We ran r²SCAN+U+rVV10 on AuTiF6 (space group P-1) and found that its monolayer electron affinity is 6.89 eV, its vertical distance between the top and bottom atoms of a layer is 2.74 Å, its stacking period per layer in the parent crystal is 3.97 Å and its distance of closest approach between atoms of different layers is 2.66 Å.
When monoclinic TaTcS₄ (space group Pm, No. 6) is calculated with r²SCAN+rVV10, the monolayer electron affinity is 5.06 eV, the vertical distance between the top and bottom atoms of a layer is 3.15 Å, the layer strain upon isolation from the bulk is 0.0 %, the stacking period per layer in the parent crystal is 6.18 Å and the distance of closest approach between atoms of different layers is 3.56 Å.
When monoclinic BiIBr₄ (space group C2/c, No. 15) is calculated with r²SCAN+rVV10, the monolayer electron affinity is 4.57 eV, the vertical distance between the top and bottom atoms of a layer is 6.74 Å, the stacking period per layer in the parent crystal is 10.22 Å and the distance of closest approach between atoms of different layers is 3.77 Å.
When ZrW2O8 (space group P-3m1) is calculated with r²SCAN+rVV10, the monolayer electron affinity is 5.19 eV, the vertical distance between the top and bottom atoms of a layer is 6.94 Å, the layer strain upon isolation from the bulk is -0.7 %, the stacking period per layer in the parent crystal is 5.42 Å and the distance of closest approach between atoms of different layers is 3.09 Å.